Simulation summary

r²SCAN with HSE06 band edges gives substitutional Si on the Ga site (Si_Ga) in trigonal ordered Ga0.5Al0.5N (P3m1, No. 156) (in the growth that favours it most) a formation energy with Fermi level in mid gap of -0.44 eV.
r²SCAN with HSE06 band edges predicts that Ge on As's site in Hf2RhIrAs2 (Pm) (site 1b at 0.62 0.5 0.38, in the growth that favours it most) has a formation energy with Fermi level in mid gap of 0.04 eV.
r²SCAN with HSE06 band edges gives a Mg antisite on the Mo site (Mg_Mo) in majindeite (Mo3Mg2O8) (in the growth that favours it most) (remark: further charges may be stable) a formation energy with Fermi level in mid gap of 1.39 eV.
r²SCAN+rVV10 with HSE06 band edges predicts that substitutional Ho on the Te site (Ho_Te) in orthorhombic MoZnTeO6 (P21212, No. 18) (in the growth that favours it most) has a formation energy with Fermi level in mid gap of 1.84 eV.
r²SCAN+rVV10 with HSE06 band edges gives O on Te's site in Bi2Te3 (C2/m) (site 4i at 0.36 0 0.5, in the growth that favours it most) a formation energy with Fermi level in mid gap of 0.94 eV.
r²SCAN+rVV10 with HSE06 band edges predicts that a Sb vacancy (V_Sb) in rhombohedral GaCdSbSe (R3m, No. 160) (in the growth that favours it most) (remark: further charges may be stable) has a formation energy with Fermi level in mid gap of 2.58 eV.
r²SCAN with HSE06 band edges gives a P vacancy (V_P) in monoclinic CuSi2P3 (Cc, No. 9) (site 4a at 0.12 0.08 0.37, in the growth that favours it most) (remark: further charges may be stable) a formation energy with Fermi level in mid gap of 2.28 eV.
r²SCAN with HSE06 band edges gives substitutional I on the Se site (I_Se) in orthorhombic PtGeSe (Pca21, No. 29) (in the growth that favours it most) (remark: further charges may be stable) a formation energy with Fermi level in mid gap of 1.47 eV.
r²SCAN+rVV10 with HSE06 band edges gives a Te vacancy (V_Te) in monoclinic InBiTeS2 (P21/m, No. 11) (in the growth that favours it most) (remark: further charges may be stable) a formation energy with Fermi level in mid gap of 0.85 eV.
r²SCAN+rVV10 with HSE06 band edges gives substitutional Ho on the In site (Ho_In) in tetragonal In2Se2S (I41md, No. 109) (in the growth that favours it most) a formation energy with Fermi level in mid gap of 1.55 eV.
r²SCAN+rVV10 with HSE06 band edges gives substitutional O on the Se site (O_Se) in 3R-tungsten diselenide (R3m, No. 160) (site 3a at 0 0 0.25, in the growth that favours it most) a formation energy with Fermi level in mid gap of 0.66 eV.
r²SCAN with HSE06 band edges gives Mg vacancy in Mg3MoN4 (Pmn21) (site 2a at 0 0.16 0, in equilibrium with the phases into which the crystal would decompose) (remark: further charges may be stable) a formation energy with Fermi level in mid gap of 4.30 eV.
r²SCAN with HSE06 band edges predicts that Zn vacancy in Zn2SnSiN4 (Pmn21) (in equilibrium with the phases into which the crystal would decompose) has a formation energy with Fermi level in mid gap of 4.94 eV.
r²SCAN with HSE06 band edges predicts that interstitial F in AgAuF4 (I4/mcm) (in the growth that favours it most) has a formation energy with Fermi level in mid gap of 0.33 eV.
r²SCAN+rVV10 with HSE06 band edges gives a Se interstitial (Se_i) in monoclinic ordered ZrSe0.5S1.5 (C2/m, No. 12) (in the growth that favours it most) (remark: further charges may be stable) a formation energy with Fermi level in mid gap of 1.46 eV.
r²SCAN with HSE06 band edges gives a Si antisite on the Ga site (Si_Ga) in tetragonal Ga2MgSiAs4 (I-42m, No. 121) (in the growth that favours it most) a formation energy with Fermi level in mid gap of 0.35 eV.
r²SCAN with HSE06 band edges predicts that substitutional F on the O site (F_O) in monoclinic ordered Mg0.5Cd0.5O (Cm, No. 8) (site 2a at 0.31 0 0.46, in the growth that favours it most) has a formation energy with Fermi level in mid gap of -0.69 eV.
r²SCAN with HSE06 band edges predicts that a Nd vacancy (V_Nd) in triclinic MoNdO4Br (P-1, No. 2) (site 2i at 0.14 0.13 0.73, in the growth that favours it most) has a formation energy with Fermi level in mid gap of 4.59 eV.
r²SCAN+rVV10 with HSE06 band edges predicts that substitutional Al on the Sn site (Al_Sn) in monoclinic SnHgCu2Te2Se2 (C2, No. 5) (in the growth that favours it most) has a formation energy with Fermi level in mid gap of 0.57 eV.
r²SCAN with HSE06 band edges gives substitutional Al on the Si site (Al_Si) in orthorhombic MgSiAsP (I212121, No. 24) (in the growth that favours it most) a formation energy with Fermi level in mid gap of 0.60 eV.
r²SCAN with HSE06 band edges predicts that substitutional Mg on the In site (Mg_In) in rhombohedral ordered In1.5Al0.5O3 (R-3, No. 148) (in the growth that favours it most) has a formation energy with Fermi level in mid gap of 1.32 eV.
r²SCAN+rVV10 with HSE06 band edges gives N on O's site in C4H4CaO6 (C2/c) (site 8f at 0.05 0.34 0.99, in equilibrium with the phases into which the crystal would decompose) a formation energy with Fermi level in mid gap of 2.42 eV.
r²SCAN with HSE06 band edges predicts that substitutional Sn on the Bi site (Sn_Bi) in hexagonal Bi3TeO9B (P63, No. 173) (in the growth that favours it most) has a formation energy with Fermi level in mid gap of 1.55 eV.
r²SCAN with HSE06 band edges predicts that an In vacancy (V_In) in cubic CaIn2O4 (calcium indate) (Fd-3m, No. 227) (in the growth that favours it most) has a formation energy with Fermi level in mid gap of 5.57 eV.